Compound; Space group; Theory; Result
Cs2RbMgF5; Immm; r²SCAN; "formation energy relative to the convex hull 35 meV per atom; cohesive energy 4.12 eV atom⁻¹; density 4.44 g cm⁻³"
barium tetrathiophosphate; P2_1/c; r2SCAN+rVV10; "formation energy relative to the convex hull 0.0 meV per atom; cohesive energy 4.47 eV atom⁻¹; density 3.64 g cm⁻³"
KZnAsSe3; P2_1/m; r2SCAN+rVV10; "formation energy relative to the convex hull 43 meV per atom; cohesive energy 3.00 eV atom⁻¹; density 4.35 g cm⁻³"
Tl2MgCdBr6; R-3; r2SCAN+rVV10; "formation energy relative to the convex hull 53 meV per atom; cohesive energy 2.85 eV atom⁻¹; density 5.71 g cm⁻³; formation enthalpy with spin-orbit coupling -1.135 eV atom⁻¹"